Simulation summary

formula  symmetry  theory  result
In5As3Se3  Pmm2, #25  r2SCAN+rVV10  hole effective mass along the a axis 0.40 m_e; hole effective mass along the c axis 2.5 m_e
RhZnF5  C2/c, #15  r2SCAN meta-GGA  hole effective mass along the c axis 1.9 m_e; m_h* normal to the bc plane 20 m_e; hole eff. mass (b direction) 23 m_e
La2PbCaO6  R3, #146  r2SCAN meta-GGA  ab-plane hole mass 2.0 m_e; hole effective mass along the c axis 3.6 m_e
SrGeS2  Pmc2_1, #26  r2SCAN meta-GGA  hole effective mass along the a axis 0.44 m_e; hole eff. mass (b direction) 0.75 m_e; hole effective mass along the c axis 1.0 m_e
LaBaF6  P-1, #2  r2SCAN meta-GGA  hole mass along an axis tilted 2° from [011] 5.0 m_e; hole band mass in a direction inclined at 25° to [100] 26 m_e
SrMgGe2O6  C2/c  r2SCAN meta-GGA  hole mass along an axis tilted 9° from [10−1] 2.9 m_e; hole mass along an axis tilted 25° from [101] 13 m_e; hole eff. mass (b direction) 17 m_e
MgAtBr  C2/m, #12  r2SCAN+rVV10  hole eff. mass (b direction) 0.26 m_e; m* of holes at 22° from the normal to (001) 11 m_e; effective mass of holes in the [10−1] direction 38 m_e
Th2Te3O11  P2_1/c, #14  r2SCAN meta-GGA  hole eff. mass (b direction) 1.4 m_e; hole effective mass m_h* at 4° from [001] 5.3 m_e; m* of holes at 4° from the normal to (100) 12 m_e